* Pd4AgZn15 (P4/mmm): r²SCAN Im ε_inter at ħω = 3 eV 8.6, Im ε_inter at ħω = 5 eV 6.2
* CrW (Imma, no. 74): r²SCAN Im ε_inter at ħω = 3 eV 25, Im ε_inter at ħω = 5 eV 18
* Cu5Te2S2 (C2/m): r²SCAN Im ε_inter at ħω = 3 eV 4.0, Im ε_inter at ħω = 5 eV 9.6
* Zn4CuPd3La2 (P-4m2, no. 115): r²SCAN Im ε_inter at ħω = 0.5 eV 77, Im ε_inter at ħω = 0.75 eV 54, Im ε_inter at ħω = 1 eV 41, Im ε_inter at ħω = 1.25 eV 26, Im ε_inter at ħω = 1.5 eV 16, Im ε_inter at ħω = 2 eV 14
* SnGa6Mg (Amm2, no. 38): r²SCAN Im ε_inter at ħω = 3 eV 7.1, Im ε_inter at ħω = 5 eV 1.7
* AlCu6Hf (Pmm2, no. 25): r²SCAN Im ε_inter at ħω = 3 eV 16, Im ε_inter at ħω = 5 eV 8.3
* La5B2O2N4 (C2/m, no. 12): r²SCAN Im ε_inter at ħω = 3 eV 3.0, Im ε_inter at ħω = 5 eV 4.4
* Ga6RuNiBa2 (R-3m, no. 166): r²SCAN Im ε_inter at ħω = 0.5 eV 57, Im ε_inter at ħω = 0.75 eV 44, Im ε_inter at ħω = 1 eV 36, Im ε_inter at ħω = 1.25 eV 28, Im ε_inter at ħω = 1.5 eV 22, Im ε_inter at ħω = 2 eV 17
* PbAlTeO6 (P-31c): r²SCAN Im ε_inter at ħω = 3 eV 3.6, Im ε_inter at ħω = 5 eV 0.50
* CuPd4Fe3 (P4/mmm, no. 123): r²SCAN Im ε_inter at ħω = 3 eV 13, Im ε_inter at ħω = 5 eV 5.7
* Rh2Zr2La (I4/mmm, no. 139): r²SCAN Im ε_inter at ħω = 3 eV 15, Im ε_inter at ħω = 5 eV 11
* SnGaZr6 (Pm-3, no. 200): r²SCAN Im ε_inter at ħω = 0.5 eV 123, Im ε_inter at ħω = 0.75 eV 64, Im ε_inter at ħω = 1 eV 39, Im ε_inter at ħω = 1.25 eV 37, Im ε_inter at ħω = 1.5 eV 28, Im ε_inter at ħω = 2 eV 21